{"compound": "Rb10Te4Se", "space_group": "I4/m", "method": "r2SCAN+rVV10", "calculated band gap [eV]": 2.20}
{"compound": "BiSrS2F", "space_group": "P4/nmm", "method": "HSE06", "electronic permittivity": 9.78, "refractive index": 3.13, "birefringence": 1.322, "reflectance below the gap": 0.266, "electronic polarisability [Å³ per formula unit]": 20.1}
{"compound": "Ni3Pd5Ag", "space_group": "I4mm", "method": "PBEsol+DMFT at 600 K with a fixed double counting, paramagnetic", "paramagnet's gap by DMFT [eV]": 0.0, "largest instantaneous local moment along one axis by DMFT [μB]": 1.07, "paramagnet's largest lasting local moment along one axis by DMFT [μB]": 0.70}
{"compound": "UAcRb2Se4", "space_group": "P2/m", "method": "r2SCAN+rVV10", "nearest neighbours (U–Se) [Å]": 2.99, "nearest neighbours (Ac–Se) [Å]": 3.10, "nearest neighbours (Rb–Se) [Å]": 3.42}